{"compound": "SrCuMg14O16", "space_group": "Pmmm", "method": "r²SCAN+U", "cell volume (Z = 1) [Å³]": 317.4, "volume per atom [Å³]": 9.920}
{"compound": "Mg₂Ag₂Ga₂SeS₅", "space_group": "P1", "method": "HSE06", "unit cell volume [Å³]": 272.7, "number of atoms in the cell": 12, "volume per atom [Å³]": 22.72}
{"compound": "TlBi", "space_group": "Pm-3m", "method": "revPBE+D3(BJ)", "unit cell volume (Z = 1) [Å³]": 58.97}
{"compound": "HfZrGe₂O₈", "space_group": "I-4", "method": "SevenNet-0 (machine-learned potential)", "unit-cell volume (24 atoms) [Å³]": 256.4, "volume per atom [Å³]": 10.68}